{"compound": "vanadium nitride (VN)", "space_group": "P6_3/mmc", "system": "treated as non-magnetic", "measured": "VN (Fm-3m): density 6.13 g/cm³ (298 K), cohesive energy 293 kcal/mol", "method": "r²SCAN", "density [g/cm³]": 6.29, "cohesive energy [eV/atom]": 5.95, "states at Fermi level [per eV per atom]": 0.54}
{"compound": "MgPt3O6", "space_group": "Cmmm", "method": "r²SCAN", "density [g/cm³]": 10.46, "energy above competing phases [meV/atom]": -45, "cohesive energy [eV/atom]": 4.71}
{"compound": "SrZnOSe", "space_group": "P63mc", "method": "r²SCAN", "density [g/cm³]": 4.98, "energy above competing phases [meV/atom]": 0, "cohesive energy [eV/atom]": 4.16}
{"compound": "ordered GeTe0.5Se0.5", "space_group": "R3m", "method": "rev-vdW-DF2", "density [g/cm³]": 5.75, "energy above competing phases [meV/atom]": 18}
{"compound": "U2Co2Sn", "space_group": "Pbam", "method": "r²SCAN", "density [g/cm³]": 12.56, "energy above competing phases [meV/atom]": 30, "cohesive energy [eV/atom]": 4.87, "states at Fermi level [per eV per atom]": 1.15}
{"compound": "Ca2Mn2ScO7", "space_group": "P1", "method": "r2SCAN+U", "density [g/cm³]": 4.39, "energy above competing phases [meV/atom]": 55}
{"compound": "Ba2SrMoO6", "space_group": "P2_1/c", "method": "r²SCAN", "density [g/cm³]": 5.83, "cohesive energy [eV/atom]": 5.72}
{"compound": "Cr2ReO6", "space_group": "P-31m", "method": "r²SCAN", "density [g/cm³]": 7.25, "cohesive energy [eV/atom]": 5.59, "states at Fermi level [per eV per atom]": 0.226}